DFT (r2SCAN) gives Au₃Sn₂ in P3̄m1 an Au 5d PDOS at EF (states/eV/Au atom) of 0.085, a Sn 5s PDOS at EF (states/eV/Sn atom) of 0.084 and a Sn 5p PDOS at EF (states/eV/Sn atom) of 0.41.
DFT (r2SCAN) gives CuGaAl₆ in P4/mmm a Cu 3d PDOS at EF (states/eV/Cu atom) of 0.14, a Ga 4s PDOS at EF (states/eV/Ga atom) of 0.083, a Ga 4p PDOS at EF (states/eV/Ga atom) of 0.33 and an Al 3p PDOS at EF (states/eV/Al atom) of 0.25.
DFT (r2SCAN) predicts that Hf₅Ru₆Ga in Immm has a Hf 5d PDOS at EF (states/eV/Hf atom) of 0.13, a Ru 4d PDOS at EF (states/eV/Ru atom) of 0.15, a Ga 4s PDOS at EF (states/eV/Ga atom) of 0.031 and a Ga 4p PDOS at EF (states/eV/Ga atom) of 0.20.
DFT (r2SCAN) gives BaSr₄Al₅Sn in P6̄m2 a Ba 5d PDOS at EF (states/eV/Ba atom) of 0.25, a Sr 4d PDOS at EF (states/eV/Sr atom) of 0.34, an Al 3p PDOS at EF (states/eV/Al atom) of 0.35, a Sn 5s PDOS at EF (states/eV/Sn atom) of 0.008 and a Sn 5p PDOS at EF (states/eV/Sn atom) of 0.38.
r2SCAN+rVV10 gives Sr₂InBi₂ in Cmc2₁ a Sr 4d PDOS at EF (states/eV/Sr atom) of 0.17, an In 5s PDOS at EF (states/eV/In atom) of 0.17, an In 5p PDOS at EF (states/eV/In atom) of 0.13, a Bi 6s PDOS at EF (states/eV/Bi atom) of 0.025 and a Bi 6p PDOS at EF (states/eV/Bi atom) of 0.13.
DFT (r2SCAN) predicts that SrZn₅ in Cmcm has a Sr 4d PDOS at EF (states/eV/Sr atom) of 0.72 and a Zn 3d PDOS at EF (states/eV/Zn atom) of 0.007.
DFT (r2SCAN) gives BaIrAuGa₂ in P4/mmm a Ba 5d PDOS at EF (states/eV/Ba atom) of 0.61, an Ir 5d PDOS at EF (states/eV/Ir atom) of 0.30, an Au 5d PDOS at EF (states/eV/Au atom) of 0.028, a Ga 4s PDOS at EF (states/eV/Ga atom) of 0.017 and a Ga 4p PDOS at EF (states/eV/Ga atom) of 0.21.
DFT (r2SCAN) gives LaLuNi₂Al₄ in Amm2 a La 5d PDOS at EF (states/eV/La atom) of 0.88, a La 4f PDOS at EF (states/eV/La atom) of 0.059, a Lu 5d PDOS at EF (states/eV/Lu atom) of 0.61, a Lu 4f PDOS at EF (states/eV/Lu atom) of 0.001, a Ni 3d PDOS at EF (states/eV/Ni atom) of 0.27 and an Al 3p PDOS at EF (states/eV/Al atom) of 0.34.
DFT (r2SCAN) predicts that Rh₅PtGa₆ in Immm has a Rh 4d PDOS at EF (states/eV/Rh atom) of 0.36, a Pt 5d PDOS at EF (states/eV/Pt atom) of 0.16, a Ga 4s PDOS at EF (states/eV/Ga atom) of 0.063 and a Ga 4p PDOS at EF (states/eV/Ga atom) of 0.14.
DFT (r2SCAN) predicts that V₇Mo in R3̄m has a V 3d PDOS at EF (states/eV/V atom) of 1.17 and a Mo 4d PDOS at EF (states/eV/Mo atom) of 0.57.
DFT (r2SCAN) gives Y₄Rh₂Ag in R3̄m an Y 4d PDOS at EF (states/eV/Y atom) of 0.75, a Rh 4d PDOS at EF (states/eV/Rh atom) of 0.22 and an Ag 4d PDOS at EF (states/eV/Ag atom) of 0.073.
r2SCAN+rVV10 gives Bi₃SiS₆ in Cmc2₁ a Bi 6s PDOS at EF (states/eV/Bi atom) of 0.006, a Bi 6p PDOS at EF (states/eV/Bi atom) of 1.01, a Si 3p PDOS at EF (states/eV/Si atom) of 0.10 and a S 3p PDOS at EF (states/eV/S atom) of 0.14.
DFT (r2SCAN) gives ScAl3 in R-3m a Sc 3d PDOS at EF (states/eV/Sc atom) of 0.48 and an Al 3p PDOS at EF (states/eV/Al atom) of 0.17.
DFT (r2SCAN) gives SrRu₂AsP in I4mm a Sr 4d PDOS at EF (states/eV/Sr atom) of 0.14, a Ru 4d PDOS at EF (states/eV/Ru atom) of 0.45, an As 4s PDOS at EF (states/eV/As atom) of 0.027, an As 4p PDOS at EF (states/eV/As atom) of 0.21 and a P 3p PDOS at EF (states/eV/P atom) of 0.20.
DFT (r2SCAN) gives NiPt6Cu in C2/m a Ni 3d PDOS at EF (states/eV/Ni atom) of 1.04, a Pt 5d PDOS at EF (states/eV/Pt atom) of 1.13 and a Cu 3d PDOS at EF (states/eV/Cu atom) of 0.27.
DFT (r2SCAN) gives SrRh2Sb2 in C2/m a Sr 4d PDOS at EF (states/eV/Sr atom) of 0.21, a Rh 4d PDOS at EF (states/eV/Rh atom) of 0.42, a Sb 5s PDOS at EF (states/eV/Sb atom) of 0.038 and a Sb 5p PDOS at EF (states/eV/Sb atom) of 0.28.
DFT (r2SCAN) predicts that YIr2Si4 in Pnma has an Y 4d PDOS at EF (states/eV/Y atom) of 0.22, an Ir 5d PDOS at EF (states/eV/Ir atom) of 0.14 and a Si 3p PDOS at EF (states/eV/Si atom) of 0.14.
DFT (r2SCAN) predicts that RbYbF3 in Pm-3m has an Yb 5d PDOS at EF (states/eV/Yb atom) of 0.003, an Yb 4f PDOS at EF (states/eV/Yb atom) of 3.18 and a F 2p PDOS at EF (states/eV/F atom) of 0.010.
DFT (r2SCAN) predicts that Sr₃Ta₂O₂N₄ in I4/mmm has a Sr 4d PDOS at EF (states/eV/Sr atom) of 0.11, a Ta 5d PDOS at EF (states/eV/Ta atom) of 0.098, an O 2p PDOS at EF (states/eV/O atom) of 0.029 and a N 2p PDOS at EF (states/eV/N atom) of 0.16.
DFT (r2SCAN) predicts that Zr₂ZnGa₂ in Fdd2 has a Zr 4d PDOS at EF (states/eV/Zr atom) of 1.18, a Zn 3d PDOS at EF (states/eV/Zn atom) of 0.029, a Ga 4s PDOS at EF (states/eV/Ga atom) of 0.020 and a Ga 4p PDOS at EF (states/eV/Ga atom) of 0.23.
DFT (r2SCAN) gives V₄ZnAlN₂ in P6̄m2 a V 3d PDOS at EF (states/eV/V atom) of 0.72, a Zn 3d PDOS at EF (states/eV/Zn atom) of 0.011, an Al 3p PDOS at EF (states/eV/Al atom) of 0.066 and a N 2p PDOS at EF (states/eV/N atom) of 0.057.
r2SCAN+rVV10 gives Sn₆SbTe₃S₂ in C2/m a S 3p PDOS at EF (states/eV/S atom) of 0.18.
DFT (r2SCAN) predicts that V₆AuGa in Pm3̄ has a V 3d PDOS at EF (states/eV/V atom) of 1.31, an Au 5d PDOS at EF (states/eV/Au atom) of 0.24, a Ga 4s PDOS at EF (states/eV/Ga atom) of 0.022 and a Ga 4p PDOS at EF (states/eV/Ga atom) of 0.24.
DFT (r2SCAN) gives Fe7Ge4 in Cmcm a Fe 3d PDOS at EF (states/eV/Fe atom) of 0.71, a Ge 4s PDOS at EF (states/eV/Ge atom) of 0.017 and a Ge 4p PDOS at EF (states/eV/Ge atom) of 0.15.
DFT (r2SCAN) predicts that Bi₃AuO₇ in C222₁ has a Bi 6s PDOS at EF (states/eV/Bi atom) of 0.10, a Bi 6p PDOS at EF (states/eV/Bi atom) of 0.007, an Au 5d PDOS at EF (states/eV/Au atom) of 0.12 and an O 2p PDOS at EF (states/eV/O atom) of 0.16.
DFT (r2SCAN) predicts that CrCo₂Ir in Ama2 has a Cr 3d PDOS at EF (states/eV/Cr atom) of 0.59, a Co 3d PDOS at EF (states/eV/Co atom) of 0.63 and an Ir 5d PDOS at EF (states/eV/Ir atom) of 0.35.
DFT (r2SCAN) predicts that NiInSn₃ in C2/m has a Ni 3d PDOS at EF (states/eV/Ni atom) of 0.28, an In 5s PDOS at EF (states/eV/In atom) of 0.077, an In 5p PDOS at EF (states/eV/In atom) of 0.17, a Sn 5s PDOS at EF (states/eV/Sn atom) of 0.081 and a Sn 5p PDOS at EF (states/eV/Sn atom) of 0.25.
DFT (r2SCAN) predicts that ThSi2-type barium digermanide in I4₁/amd has a Ba 5d PDOS at EF (states/eV/Ba atom) of 0.29, a Ge 4s PDOS at EF (states/eV/Ge atom) of 0.049 and a Ge 4p PDOS at EF (states/eV/Ge atom) of 0.34.
DFT (r2SCAN) gives La₁₁Rh₄In₉ in Cmmm a La 5d PDOS at EF (states/eV/La atom) of 0.72, a La 4f PDOS at EF (states/eV/La atom) of 0.094, a Rh 4d PDOS at EF (states/eV/Rh atom) of 0.33, an In 5s PDOS at EF (states/eV/In atom) of 0.024 and an In 5p PDOS at EF (states/eV/In atom) of 0.58.
DFT (r2SCAN) predicts that LaRuGe₂Si in I4mm has a La 5d PDOS at EF (states/eV/La atom) of 0.26, a La 4f PDOS at EF (states/eV/La atom) of 0.098, a Ru 4d PDOS at EF (states/eV/Ru atom) of 0.61, a Ge 4s PDOS at EF (states/eV/Ge atom) of 0.050, a Ge 4p PDOS at EF (states/eV/Ge atom) of 0.16 and a Si 3p PDOS at EF (states/eV/Si atom) of 0.32.
DFT (r2SCAN) gives CaNiPt₃B in Cmmm a Ca 3d PDOS at EF (states/eV/Ca atom) of 0.14, a Ni 3d PDOS at EF (states/eV/Ni atom) of 1.14, a Pt 5d PDOS at EF (states/eV/Pt atom) of 0.29 and a B 2p PDOS at EF (states/eV/B atom) of 0.23.
DFT (r2SCAN) gives Pd₄AgSn in C2/m a Pd 4d PDOS at EF (states/eV/Pd atom) of 0.30, an Ag 4d PDOS at EF (states/eV/Ag atom) of 0.062, a Sn 5s PDOS at EF (states/eV/Sn atom) of 0.14 and a Sn 5p PDOS at EF (states/eV/Sn atom) of 0.33.